Computed values

With DFT-PBE, we obtain for Na5CoSO2 in P4/mmm, No. 123 a unit cell volume (9 atoms) of 172.1 Å³.
With DFT-r2SCAN, we obtain for LaZn in Pm-3m, No. 221 a unit cell volume of 52.94 Å³ and a number of formula units Z of 1.
Calculations on Na3YF6 (sodium hexafluoroyttrate) in P21/c, No. 14 with DFT-PBE yield a unit cell volume (Z = 2) of 299.8 Å³ and a volume per atom of 14.99 Å³.
With GFN1-xTB (tight binding), we obtain for ordered WS1.5Se0.5 in Pmc21, No. 26 a unit cell volume (12 atoms) of 209.2 Å³.
With PBE+D3(BJ), we obtain for VPt3Se8 in P-3m1, No. 164 a unit cell volume (12 atoms) of 239.6 Å³.
Calculations on WTe2 (tungsten telluride) in R3m, No. 160 with rVV10 yield a unit cell volume (hexagonal axes) of 240.8 Å³ and a number of atoms in the cell of 9.
With DFT-r2SCAN, we obtain for La3BiO3 in C2/m, No. 12 a unit cell volume of 631.4 Å³ and a number of atoms in the cell of 28.
With r2SCAN+D3(BJ)+SOC, we obtain for Rb in Im-3m a unit cell volume of 183.5 Å³ and a number of atoms in the cell of 2.
With MACE-MPA-0 (machine-learned potential), we obtain for Al3In3WO12 in R3 a unit cell volume (hexagonal axes) of 644.6 Å³ and a number of formula units Z of 3.
With PET-OMat-S (machine-learned potential), we obtain for α-manganese(II) sulfate a unit cell volume of 303.1 Å³, a number of formula units Z of 4 and a volume per atom of 12.63 Å³.
With BEEF-vdW, we obtain for Al2SiO in I-42d, No. 122 a unit cell volume (16 atoms) of 254.3 Å³.
With DFT-PBEsol, we obtain for Sc3CrC4 in Immm, No. 71 a unit cell volume of 178.2 Å³ and a number of atoms in the cell of 16.
Calculations on CdZn2SeTe2 in P3m1, No. 156 with PET-MAD-S 1.6 (machine-learned potential) yield a unit cell volume of 171.5 Å³ and a number of atoms in the cell of 6.
Calculations on Ba2Hf2Bi3Br3 in P-6m2 with DFT-PBEsol yield a unit cell volume of 316.6 Å³ and a number of atoms in the cell of 10.
With r2SCAN+rVV10, we obtain for CuAlTe2 in P-42m a unit cell volume of 211.6 Å³ and a number of formula units Z of 2.
With MACE-MPA-0 (machine-learned potential), we obtain for Ti2CoAu in P4/mmm, No. 123 (remark: doubtful: it relaxed to a cell whose proportions differ from the given one's by over 8%) a unit cell volume (4 atoms) of 60.42 Å³.